Calculated properties

Cs2ZnOs(CN)6 (space group Fm-3m, cubic)
functional: r2SCAN meta-GGA
unit cell volume (64 atoms): 1196 Å³

TaW3CN3 (space group Pmm2, orthorhombic)
functional: r2SCAN meta-GGA
unit cell volume: 82.96 Å³
number of atoms in the cell: 8
volume per atom: 10.37 Å³

Mn7Si2B6 (space group Pmmn, orthorhombic)
functional: r2SCAN meta-GGA
unit cell volume (30 atoms): 266.1 Å³

W6PtRh (space group P4/mmm)
functional: r2SCAN meta-GGA
unit cell volume: 124.3 Å³
number of formula units Z: 1

MgMoRh2 (space group Cmmm, orthorhombic)
functional: DFT (PBEsol)
unit cell volume (8 atoms): 116.3 Å³

TaWCo (space group P3m1)
functional: PET-OMat-S (machine-learned potential)
unit cell volume (Z = 1): 45.59 Å³

Ti4PdInC2 (space group P-6m2, hexagonal)
functional: HSE03
unit cell volume: 111.3 Å³
number of atoms in the cell: 8

NbGeO4 (space group I-4, tetragonal)
functional: DFT (PBEsol)
unit cell volume (12 atoms): 273.3 Å³

MnNiSn (space group P6_3/mmc, hexagonal)
functional: MACE-MPA-0 (machine-learned potential)
unit cell volume: 92.33 Å³
number of atoms in the cell: 6

Sb2Te3 (space group Pnma, orthorhombic)
functional: HSE06+D3
unit cell volume: 611.0 Å³
number of formula units Z: 4

Sc6Ti2N7 (space group Fm-3m, cubic)
functional: r2SCAN meta-GGA
unit cell volume (Z = 4): 693.0 Å³

Al2SbAsS6Se2 (space group P1)
functional: HSE06 hybrid DFT
unit cell volume: 321.7 Å³
number of atoms in the cell: 12

TaWMn4AlSn (space group R3m, rhombohedral)
functional: r2SCAN meta-GGA
unit cell volume (hexagonal axes): 367.2 Å³
number of formula units Z: 3

InNbF6 (space group Fm-3m, cubic)
functional: HSE06 hybrid DFT
unit cell volume: 848.3 Å³
number of formula units Z: 4

MoCoNi (space group I4mm)
functional: DFT (PBEsol)
unit cell volume: 71.36 Å³
number of formula units Z: 2

Al2GeSb2 (space group P-42_1m, tetragonal)
functional: r2SCAN+rVV10
unit cell volume (Z = 8): 1114 Å³